First-principles data

The Ce 3d core level of ceria (CeO2) (Fm-3m) (reference: α-cerium, in space group 225) was studied in DFT (r2SCAN), where its initial state part of the shift equals -0.02 eV.

Within DFT (r2SCAN), Mn 2p in K2BaMnV2O8 (P-3m1, #164) (reference: ferromagnetic MnP, in space group 62) is found to have an initial state part of the shift of -2.27 eV.